Compound & Symmetry & Case & Functional & Remark & Result \\
\hline
Na2LuMoO4(PO4) & Ibca & Na on Lu's site & hybrid DFT (HSE06) & further charges may be stable & double acceptor level (2-/-) above E$_v$ 1.28 eV; double acceptor level (2-/-) below E$_c$ 4.43 eV \\
TbHo3S6 & P21/m & Zr on Ho's site, site 2e at 0.16 0.25 0.58 & r²SCAN with HSE06 band edges & 4f levels left out & donor level (0/+) above E$_v$ 1.86 eV; donor ionization energy (0/+) 0.04 eV \\
B3 Ca4 La1 O10 & Cm & zirconium atom occupying a lanthanum lattice site (Zr$_{\mathrm{La}}$) & hybrid DFT (HSE06) & further charges may be stable & donor level (0/+) above E$_v$ 5.36 eV; donor ionization energy (0/+) 0.70 eV; acceptor ionization energy (-/0) 5.62 eV; acceptor level (-/0) below E$_c$ 0.44 eV; transition level (3-/-) above E$_v$ 5.92 eV; transition level (3-/-) below E$_c$ 0.14 eV \\
rutile MgF$_2$ & P4$_2$/mnm & vacancy on the fluorine sublattice (V$_{\mathrm{F}}$) & DD-RSH-CAM & - & donor level (0/+) above E$_v$ 10.47 eV; donor ionization energy (0/+) 3.77 eV; acceptor ionization energy (-/0) 11.67 eV; acceptor level (-/0) below E$_c$ 2.57 eV \\
anhydrite (CaSO$_4$) & - & carbon atom occupying an oxygen lattice site (C$_{\mathrm{O}}$), Wyckoff position 8f (0, 0.2, 0.58) & hybrid DFT (HSE06) & - & double donor level (+/2+) above E$_v$ 1.72 eV; double donor level (+/2+) below E$_c$ 6.37 eV; donor level (0/+) above E$_v$ 3.00 eV; donor ionization energy (0/+) 5.09 eV; acceptor ionization energy (-/0) 5.10 eV; acceptor level (-/0) below E$_c$ 3.00 eV \\
ordered Mg$_{0.25}$Zn$_{0.75}$O & Cm & thulium atom occupying a zinc lattice site (Tm$_{\mathrm{Zn}}$), 2a position with (x, y, z) = (0.25, 0, 0.91) & hybrid DFT (HSE06) & 4f levels left out & donor level (0/+) above E$_v$ 3.02 eV; donor ionization energy (0/+) 0.05 eV \\
orthorhombic antiperovskite Ca$_3$SiO & Pnma & thulium atom occupying a calcium lattice site (Tm$_{\mathrm{Ca}}$), Wyck. 4c, x/a = -0.0, y/b = 0.25, z/c = 0.04 & hybrid DFT (HSE06) & further charges may be stable; 4f levels left out & donor level (0/+) above E$_v$ 0.61 eV; donor ionization energy (0/+) 0.00 eV \\
As2 Ca1 Ga2 & R$\bar{3}$m & oxygen atom occupying an arsenic lattice site (O$_{\mathrm{As}}$) & r²SCAN with HSE06 band edges & - & acceptor ionization energy (-/0) 0.01 eV; acceptor level (-/0) below E$_c$ 0.39 eV; double acceptor level (2-/-) above E$_v$ 0.02 eV; double acceptor level (2-/-) below E$_c$ 0.37 eV; triple acceptor level (3-/2-) above E$_v$ 0.05 eV; triple acceptor level (3-/2-) below E$_c$ 0.34 eV \\
beta-Y(BH$_4$)$_3$ & - & hafnium atom occupying an yttrium lattice site (Hf$_{\mathrm{Y}}$) & r²SCAN with HSE06 band edges & - & donor level (0/+) above E$_v$ 4.69 eV; donor ionization energy (0/+) 1.20 eV \\
stibioclaudetite (SbAsO$_3$) & - & vanadium atom occupying an arsenic lattice site & hybrid DFT (HSE06) & - & double donor level (+/2+) above E$_v$ 0.85 eV; double donor level (+/2+) below E$_c$ 3.65 eV; donor level (0/+) above E$_v$ 1.70 eV; donor ionization energy (0/+) 2.80 eV; acceptor ionization energy (-/0) 3.32 eV; acceptor level (-/0) below E$_c$ 1.18 eV \\
ordered Cd$_{0.5}$Zn$_{0.5}$Se & P3m1 & vacancy on the selenium sublattice (V$_{\mathrm{Se}}$), 1b site (1/3, 2/3, 0.85) & hybrid DFT (HSE06) & further charges may be stable & transition level (0/2+) above E$_v$ 0.57 eV; transition level (0/2+) below E$_c$ 1.19 eV \\
Al4SiO8 & C2/m & interstitial Si & DD-RSH-CAM & - & transition level (2+/4+) above E$_v$ 4.28 eV; transition level (2+/4+) below E$_c$ 4.62 eV; transition level (0/2+) above E$_v$ 5.71 eV; transition level (0/2+) below E$_c$ 3.18 eV; acceptor ionization energy (-/0) 7.56 eV; acceptor level (-/0) below E$_c$ 1.33 eV \\